Calculated properties

## ordered W0.5Mo0.5Se2 in Pm
the RPA on parting layers (on PBEsol's orbitals, with r²SCAN+rVV10's spacing and relaxation) results
exfoliation energy by the RPA: 21.4 meV/Å²